As measured, CaSe (NaCl type, Fm-3m) at ambient pressure has a band gap of 3.85 eV (single crystal, 2 K, indirect, X conduction band to Gamma valence band). When rock salt CaSe (at 1.5 GPa) is calculated with hybrid DFT (HSE06), the computed band-gap energy is 2.94 eV.

We ran hybrid DFT (HSE06) on TlAlO2 [No. 227] and found that its computed band-gap energy is 3.43 eV.

Experimentally, TaON (P21/c) has a band gap of 2.4 eV (powder, metal-loaded photocatalyst). We ran hybrid DFT (HSE06) on baddeleyite-type TaON and found that its computed band-gap energy is 3.13 eV.

When a nanosheet of NbSeTe (two layers, parallel, Se over a hollow) is calculated with SCAN, the computed band-gap energy is 0.00 eV.